Crystal & Space group & Method & Result \\
\hline
Y3CuS & Pnma & r2SCAN & V$_{zz}$ at the Cu nucleus -4.20 ×10²¹ V/m²; EFG asymmetry parameter η at the Cu site 0.23; abs(C$_Q$) for Cu 22.3 MHz; highest Cu NQR frequency 11.3 MHz; V$_{zz}$ at the S nucleus 0.76 ×10²¹ V/m²; EFG asymmetry parameter η at the S site 0.36 \\
BiPd$_4$SrAs$_2$ & P4/mmm & r2SCAN & V$_{zz}$ at the Sr nucleus -2.34 ×10²¹ V/m²; EFG asymmetry parameter η at the Sr site 0.00; abs(C$_Q$) for Sr 17.2 MHz; highest Sr NQR frequency 2.87 MHz; V$_{zz}$ at the Bi nucleus 17.5 ×10²¹ V/m²; EFG asymmetry parameter η at the Bi site 0.00 \\
Pd$_2$NaGe$_2$ & I4/mmm & r2SCAN & V$_{zz}$ at the Na nucleus -0.27 ×10²¹ V/m²; EFG asymmetry parameter η at the Na site 0.00; abs(C$_Q$) for Na 0.686 MHz; highest Na NQR frequency 0.343 MHz; V$_{zz}$ at the Pd nucleus 2.60 ×10²¹ V/m²; EFG asymmetry parameter η at the Pd site 0.00 \\
Ru$_3$FeSc$_2$ & R-3m & r2SCAN & V$_{zz}$ at the Sc nucleus -0.21 ×10²¹ V/m²; EFG asymmetry parameter η at the Sc site 0.00; abs(C$_Q$) for Sc 1.14 MHz; highest Sc NQR frequency 0.244 MHz; V$_{zz}$ at the Fe nucleus -3.33 ×10²¹ V/m²; EFG asymmetry parameter η at the Fe site 0.00 \\
Sc2MnCo5B2 & P4/mbm & r2SCAN & V$_{zz}$ at the Sc nucleus 3.01 ×10²¹ V/m²; EFG asymmetry parameter η at the Sc site 0.83; abs(C$_Q$) for Sc 16.0 MHz; highest Sc NQR frequency 3.17 MHz; V$_{zz}$ at the Mn nucleus -0.70 ×10²¹ V/m²; EFG asymmetry parameter η at the Mn site 0.58 \\
NaCuRhCl6 & C2/c & r2SCAN+U & V$_{zz}$ at the Na nucleus -0.52 ×10²¹ V/m²; EFG asymmetry parameter η at the Na site 0.86; abs(C$_Q$) for Na 1.31 MHz; highest Na NQR frequency 0.730 MHz; V$_{zz}$ at the Cu nucleus 21.4 ×10²¹ V/m²; EFG asymmetry parameter η at the Cu site 0.04 \\
Na2CuAuTe2 & P-6m2 & r2SCAN+rVV10 & V$_{zz}$ at the Na nucleus 0.08 ×10²¹ V/m²; EFG asymmetry parameter η at the Na site 0.00; abs(C$_Q$) for Na 0.211 MHz; highest Na NQR frequency 0.105 MHz; V$_{zz}$ at the Cu nucleus 5.88 ×10²¹ V/m²; EFG asymmetry parameter η at the Cu site 0.00 \\
Rh$_3$Ni$_2$Fe$_3$ & Immm & r2SCAN & V$_{zz}$ at the Ni nucleus 1.97 ×10²¹ V/m²; EFG asymmetry parameter η at the Ni site 0.04; abs(C$_Q$) for Ni 7.72 MHz; highest Ni NQR frequency 3.86 MHz \\